Simulation summary

Within r2SCAN, NaAuO₂ (sodium aurate) (Cmcm) is found to have a shear modulus G of 17.7 GPa, a Young's modulus of 47.5 GPa, a lateral contraction ratio ν of 0.34, a ρ of 7.13 g/cc, a K of 34.4 GPa and a universal anisotropy factor A_U of 16.

CsAgAlF₆ (Pnma) was studied in r2SCAN, where its shear modulus G equals 13.1 GPa, its Young's modulus equals 35.9 GPa, its lateral contraction ratio ν equals 0.37, its ρ equals 4.61 g/cc, its K equals 45.4 GPa and its universal anisotropy factor A_U equals 2.9.

Ta₂Nb₃Mo₄ (P3̄m1) was studied in r2SCAN, where its shear modulus G equals 72.9 GPa, its Young's modulus equals 197 GPa, its lateral contraction ratio ν equals 0.35, its ρ equals 11.3 g/cc, its K equals 224 GPa and its universal anisotropy factor A_U equals 0.86.

LaZn₂ (P6/mmm) was studied in r2SCAN, where its shear modulus G equals 17.7 GPa, its Young's modulus equals 47.6 GPa, its lateral contraction ratio ν equals 0.35, its ρ equals 6.53 g/cc, its K equals 45.7 GPa and its universal anisotropy factor A_U equals 3.1.

Ta₂CrRh (P4/mmm) was studied in r2SCAN, where its shear modulus G equals 74.8 GPa, its Young's modulus equals 204 GPa, its lateral contraction ratio ν equals 0.36, its ρ equals 14.1 g/cc, its K equals 246 GPa and its universal anisotropy factor A_U equals 0.02.

Mg3Au8 (C2/m) was studied in r2SCAN, where its shear modulus G equals 34.6 GPa, its Young's modulus equals 95.0 GPa, its lateral contraction ratio ν equals 0.37, its ρ equals 14.4 g/cc, its K equals 123 GPa and its universal anisotropy factor A_U equals 0.62.

Sr₄Pd₃Au (Pmm2) was studied in r2SCAN, where its shear modulus G equals 20.5 GPa, its Young's modulus equals 53.2 GPa, its lateral contraction ratio ν equals 0.29, its ρ equals 6.48 g/cc, its K equals 43.0 GPa and its universal anisotropy factor A_U equals 0.33.

Y₅Cu₄In (P4/mmm) was studied in r2SCAN, where its shear modulus G equals 35.3 GPa, its Young's modulus equals 91.0 GPa, its lateral contraction ratio ν equals 0.29, its ρ equals 6.16 g/cc, its K equals 71.9 GPa and its universal anisotropy factor A_U equals 0.06.

La₄PdO₇ (C2/m) was studied in r2SCAN, where its shear modulus G equals 56.7 GPa, its Young's modulus equals 148 GPa, its lateral contraction ratio ν equals 0.31, its ρ equals 6.92 g/cc, its K equals 119 GPa and its universal anisotropy factor A_U equals 1.1.

Ti₆InBi (Amm2) was studied in PBEsol, where its shear modulus G equals 50 GPa and its Young's modulus equals 132 GPa.

Nb8Ru (I4/mmm) was studied in r2SCAN, where its shear modulus G equals 48.0 GPa, its Young's modulus equals 133 GPa, its lateral contraction ratio ν equals 0.38, its ρ equals 8.94 g/cc, its K equals 192 GPa and its universal anisotropy factor A_U equals 0.63.

Sc₄MnRu₅ (P4/mmm) was studied in r2SCAN, where its shear modulus G equals 71.6 GPa, its Young's modulus equals 187 GPa, its lateral contraction ratio ν equals 0.30, its ρ equals 7.83 g/cc, its K equals 158 GPa and its universal anisotropy factor A_U equals 0.14.

CaZn₂Ti₂O₇ (Imm2) was studied in r2SCAN, where its shear modulus G equals 46.5 GPa, its Young's modulus equals 123 GPa, its lateral contraction ratio ν equals 0.32, its ρ equals 4.45 g/cc, its K equals 114 GPa and its universal anisotropy factor A_U equals 0.40.

Within r2SCAN, DyTl₃ (Pm3̄m) is found to have a shear modulus G of 18.0 GPa, a Young's modulus of 48.7 GPa, a lateral contraction ratio ν of 0.35, a ρ of 12.3 g/cc, a K of 55.8 GPa and a universal anisotropy factor A_U of 0.31.

Ca₂InSn₂ (P4/mbm) was studied in r2SCAN, where its shear modulus G equals 22.5 GPa, its Young's modulus equals 57.3 GPa, its lateral contraction ratio ν equals 0.28, its ρ equals 5.01 g/cc, its K equals 42.5 GPa and its universal anisotropy factor A_U equals 1.4.

Within r2SCAN, Sr₂Pd₃O₈ (C2/m) is found to have a shear modulus G of 41.1 GPa, a Young's modulus of 111 GPa, a lateral contraction ratio ν of 0.35, a ρ of 5.76 g/cc, a K of 120 GPa and a universal anisotropy factor A_U of 0.66.

PaRhAl5 (P4/mmm) was studied in r2SCAN, where its shear modulus G equals 82 GPa and its Young's modulus equals 198 GPa.

Sr₂Fe₂Sn₂N (C2/m) was studied in r2SCAN, where its shear modulus G equals 34 GPa and its Young's modulus equals 85 GPa.

ScCoB₄ (Cmmm) was studied in r2SCAN, where its shear modulus G equals 189 GPa and its Young's modulus equals 448 GPa.

Within r2SCAN, TaCuZn2 (P4/mmm) is found to have a shear modulus G of 71.5 GPa, a Young's modulus of 185 GPa, a lateral contraction ratio ν of 0.30, a ρ of 11.1 g/cc, a K of 152 GPa and a universal anisotropy factor A_U of 1.3.

Within r2SCAN, HfTa2Cu (P4/nmm) is found to have a shear modulus G of 51.9 GPa and a Young's modulus of 141 GPa.

Ag2Au6In (C2/m) was studied in r2SCAN, where its shear modulus G equals 23.2 GPa, its Young's modulus equals 65.6 GPa, its lateral contraction ratio ν equals 0.42, its ρ equals 15.6 g/cc, its K equals 129 GPa and its universal anisotropy factor A_U equals 0.98.

Ta₄N₅ (I4/m) was studied in r2SCAN, where its shear modulus G equals 183 GPa and its Young's modulus equals 460 GPa.

Within r2SCAN, Li4GeSiO6 (Pmn21) is found to have a shear modulus G of 49 GPa and a Young's modulus of 123 GPa.

Be₃WN₄ (P4̄3m) was studied in r2SCAN+rVV10, where its shear modulus G equals 119 GPa and its Young's modulus equals 298 GPa.

Nb3AlB8 (P6/mmm) was studied in r2SCAN, where its shear modulus G equals 169 GPa, its Young's modulus equals 415 GPa, its lateral contraction ratio ν equals 0.23, its ρ equals 5.97 g/cc, its K equals 254 GPa and its universal anisotropy factor A_U equals 0.74.

Y4N3F (Cmmm) was studied in r2SCAN, where its shear modulus G equals 97.3 GPa, its Young's modulus equals 238 GPa, its lateral contraction ratio ν equals 0.22, its ρ equals 5.89 g/cc, its K equals 144 GPa and its universal anisotropy factor A_U equals 0.09.

Within r2SCAN, Sr₂Au₄Ge₃As (P4̄m2) is found to have a shear modulus G of 23.6 GPa, a Young's modulus of 64.4 GPa, a lateral contraction ratio ν of 0.37, a ρ of 9.60 g/cc, a K of 80.7 GPa and a universal anisotropy factor A_U of 0.18.

Within r2SCAN, Y2Cu4AgGa3 (P-4m2) is found to have a shear modulus G of 27.5 GPa, a Young's modulus of 75.7 GPa, a lateral contraction ratio ν of 0.38, a ρ of 7.22 g/cc, a K of 101 GPa and a universal anisotropy factor A_U of 0.67.

Ca₂PdAl₃ (R3̄m) was studied in r2SCAN, where its shear modulus G equals 49.8 GPa, its Young's modulus equals 122 GPa, its lateral contraction ratio ν equals 0.22, its ρ equals 3.69 g/cc, its K equals 72.9 GPa and its universal anisotropy factor A_U equals 0.08.

L10 PdHg was studied in r2SCAN, where its shear modulus G equals 36.6 GPa, its Young's modulus equals 100 GPa, its lateral contraction ratio ν equals 0.37, its ρ equals 14.6 g/cc, its K equals 130 GPa and its universal anisotropy factor A_U equals 0.61. In experiments on it, the density is 15.03 g/cm³ (potarite, calculated from X-ray cell).

Within r2SCAN, Ba4Zn6F19 (I23) is found to have a shear modulus G of 28.1 GPa, a Young's modulus of 73.6 GPa, a lateral contraction ratio ν of 0.31, a ρ of 5.09 g/cc, a K of 63.7 GPa and a universal anisotropy factor A_U of 0.01.